DFT results

Compound  Space group  Case  Method  Remark  Result
Ni<sub>4</sub>RuTa  F-43m  -  MS-B86bl  -  density of states within about 0.2 eV of the Fermi level 0.845 states/eV per atom; spin polarisation near the Fermi level 2.42 %; largest spin moment on one atom 0.372 μB
MoSAt  F-43m  -  r2SCAN+rVV10  -  field gradient Vzz (Mo) 1.39 ×10²¹ V/m²; field gradient's asymmetry (Mo) 0.00; quadrupole coupling size (Mo) 0.740 MHz; highest NQR line (Mo) 0.222 MHz; field gradient Vzz (S) -4.44 ×10²¹ V/m²; field gradient's asymmetry (S) 0.00
Rh<sub>3</sub>Co<sub>2</sub>La<sub>2</sub>B<sub>4</sub>  Fmmm  -  DFT (r2SCAN)  metallic, and in good metals electrons carry most of the heat  bulk over shear modulus 1.93; longitudinal sound speed 6.05 km/s; transverse sound speed 3.35 km/s; mean sound speed 3.73 km/s; Debye temperature 469 K; minimum lattice thermal conductivity 1.3 W/(m K)
Nb<sub>7</sub>BaO<sub>9</sub>  P4/mmm  isolated Al impurity  DFT (r2SCAN)  it replaces Nb; with a chemical potential of -0.13 eV for the replaced atom  heat of solution from its element -0.02 eV
NbTi<sub>2</sub>CN<sub>2</sub>  R3m  -  DFT (r2SCAN)  -  shear modulus 190 GPa; Young's modulus 469 GPa
Li2In2TeSe3  Pm  -  r2SCAN+rVV10  -  magnetic moment 0.00 μB per atom
Al<sub>2</sub>Mn<sub>4</sub>B<sub>4</sub>O<sub>12</sub>Te  I-42m  -  r2SCAN+U  -  shear modulus 56 GPa; Young's modulus 149 GPa
Al<sub>4</sub>HfC<sub>4</sub>  P-3m1  at 300 K  DFT (r2SCAN)  -  median free path (heat carriers) 30 nm; median speed (heat carriers) 3.4 km/s; median lifetime (heat carriers) 11 ps
Sn<sub>2</sub>Pt<sub>2</sub>ZrSc  R3m  -  DFT (r2SCAN)  -  elastic constant (C11) 202 GPa; elastic constant (C12) 98.3 GPa; elastic constant (C13) 93.8 GPa; elastic constant (C33) 204 GPa; elastic constant (C44) 50.7 GPa; elastic constant (C14) -1.3 GPa
Sc<sub>3</sub>Bi<sub>2</sub>LaO<sub>9</sub>  Cm  -  DFT (LDA)  -  hole mass (harmonic mean over directions) 1.254 m_e
MnWSc  Imma  -  DFT (r2SCAN)  -  field gradient Vzz (Sc) 1.16 ×10²¹ V/m²; field gradient's asymmetry (Sc) 0.78; quadrupole coupling size (Sc) 6.17 MHz; highest NQR line (Sc) 1.24 MHz; field gradient Vzz (W) 15.2 ×10²¹ V/m²; field gradient's asymmetry (W) 0.84
Y<sub>4</sub>BaSi<sub>5</sub>O<sub>17</sub>  P2<sub>1</sub>/m  lanthanum dopant on a barium site  r2SCAN with HSE06 band edges  -  emission width at 300 K (hole capture at charge 0) 0.71 eV
melt-quenched amorphous Ta<sub>2</sub>O<sub>5</sub>  -  palladium dopant on a tantalum site  hybrid DFT (HSE06)  this method missed its lab check; a learned potential made the glass  standard deviation over sites of the vertical level above valence band (charge 0 to -1) 0.36 eV; standard deviation over sites of the vertical level above valence band (charge -1 to 0) 0.35 eV; standard deviation over sites of the vertical level above valence band (charge -1 to -2) 0.68 eV; standard deviation over sites of the vertical level above valence band (charge -2 to -1) 0.24 eV; standard deviation over sites of the vertical level above valence band (charge -2 to -3) 0.36 eV; standard deviation over sites of the vertical level above valence band (charge -3 to -2) 0.36 eV
Sc<sub>2</sub>SrS<sub>4</sub>  Pnma  -  DFT (r2SCAN)  -  mean Bader charge (Sr) 1.54 e; mean Bader charge (Sc) 1.89 e; mean Bader charge (S) -1.33 e
LaNiPdAl  P63mc  -  DFT (r2SCAN)  -  colour CIELAB (L*) 79; colour CIELAB (a*) -5; colour CIELAB (b*) 5; colour CIELAB (C*) 7
K2TlNpO5  Immm  -  r2SCAN shifted to the HSE06 gap  -  onset of direct absorption at 1 per μm 3.17 eV; computed onset above band gap 0.42 eV; onset of direct absorption at 10 per μm 3.95 eV; direct absorption at 589 nm 0.00 per μm; efficiency of an ideal solar cell 0.5 μm thick by direct absorption 2.7 %